[r²SCAN+rVV10] K4UNp3S8 (space group #166): magnetic moment at the U site = 2.55 Bohr magnetons, magnetic moment at the Np site = 3.68 Bohr magnetons
[r2SCAN] Fe4Ga (space group #87): percentage lattice strain Δa/a at 1% volume dilatation = 0.32, percent c-axis strain at 1% volumetric strain = 0.36
[SCAN] InAlAsSb (space group Pmn21), (110) surface, 11.2 Å film: surface electron affinity χ = 3.89 eV
[HSE06] FeMoSe4Cl (space group #129) (remark: doubtful: it includes the strain energy of another functional's geometry): heat of formation = -0.16 eV/atom
[r²SCAN+rVV10] CaTa4O11(10-12) [P6322] with a VP(10-10) [P63/mmc] overlayer (remark: this method failed a lab check: work of separation): W_sep = 1.00 J/m^2
[r2SCAN] NbNiGe (space group #139): shortest Ni–Ge bond length = 2.41 angstrom, shortest Nb–Ge bond length = 2.65 angstrom
[rev-vdW-DF2] YAsTe (space group #129), at 4.5 GPa: density of electronic states g(E) within roughly 0.2 eV on either side of the Fermi level = 0.341 states/eV per atom
[r²SCAN + spin-orbit coupling] RbLuBeS3 (space group #63): energy separation of the spin-split valence bands = 0.00 meV, valence-band spin-splitting strength α_v = 0.00 eV Å, conduction band spin-splitting energy = 0.00 meV, linear spin-splitting coefficient of the conduction band = 0.00 eV Å
[r2SCAN] EuAcMg2 (space group #123): ρλ figure of merit along the worst transport axis = 41.6 ×10⁻¹⁶ Ω m²
[r²SCAN + spin-orbit coupling] Hf2Ir2BiSb (space group #6): r2SCAN+SOC band gap = 0.36 eV
[r²SCAN+rVV10] Tl2PuSnSe4 (space group #10): ħω_p = 0.70 eV, root-mean-square Fermi velocity = 1.23 ×10⁵ m/s, electrical resistivity times electron MFP = 177 ×10⁻¹⁶ Ω m², ħω_p,min = 0.48 eV, maximum plasma energy ħω_p = 0.80 eV, ρ_0λ along the best axis = 151 ×10⁻¹⁶ Ω m²
[r²SCAN+rVV10] amorphous (SiO2)0.686(Bi2O3)0.143(HfO2)0.171 (remark: a learned potential made the glass; this method failed its lab check; its conductivities tend to be low): thermal conductivity at 300 K from Allen-Feldman theory = 0.530 W/(m·K), α(300 K) = 0.282 mm²/s
[r2SCAN] BaCaTe4 (space group #125): cell volume per atom = 35.4 Å^3/atom
[PET-OMat-S+D3(BJ) (machine-learned potential)] Sr2SCl2 (space group #164), on the lattice of Ca2SCl2: softest optical mode frequency at q = 0 (negative if unstable) = 87.49 1/cm
[r2SCAN] Sc2MnS4 (space group Fd-3m), neutral Li interstitial, 28-atom cell (remark: not the ground state; doubtful: the moment doesn't fit the electron count, so bands are partly filled on this k-mesh): net magnetic moment of the simulation cell (spin only) = 19.12 Bohr magnetons, largest single-site spin moment (m_max) = 4.330 Bohr magnetons
[r²SCAN+rVV10] bilayer with SnS2 on top of phosphorene (remark: unreliable, as it has next to no gap): interface binding energy = 15.62 meV Å⁻², interfacial distance = 3.402 angstrom, dipole-induced potential step at the interface = 0.113 eV